compound & symmetry & theory & magnetic moment [μB/formula unit] \\
\hline
cotunnite-type ZrO2 & Pnma & DFT-PBEsol & 0.00 \\
Mg$_{2}$GeO$_{4}$ & Fd-3m, no. 227 & r²SCAN+U+rVV10 & 0.00 \\